At the r2SCAN level, RuIr3 (I4/mmm) shows a reflectance at 450 nm of 75 %, a reflectance at 550 nm of 74 %, a reflectance at 633 nm of 75 % and a reflectance at 650 nm of 75 %.
According to r2SCAN, PdAsSe (P2$_1$3, No. 198) has a reflectance at 450 nm of 46 %, a reflectance at 550 nm of 44 %, a reflectance at 633 nm of 46 % and a reflectance at 650 nm of 47 %.
According to r2SCAN, Y$_6$Au$_5$Zn (Cmmm, No. 65) has a reflectance at 450 nm of 36 %, a reflectance at 550 nm of 41 %, a reflectance at 633 nm of 46 % and a reflectance at 650 nm of 49 %.
At the r2SCAN level, LaZnIn2 (Cmcm) shows a reflectance at 450 nm of 61 %, a reflectance at 550 nm of 61 %, a reflectance at 633 nm of 59 % and a reflectance at 650 nm of 59 %.